Simulation summary

r2SCAN run on rhombohedral K₄NaF₆ in #167 finished: net magnetic moment = 1.00 μB per formula unit
r2SCAN run on cubic CaIr₃ in #221 finished: net magnetic moment = 0.00 μB per formula unit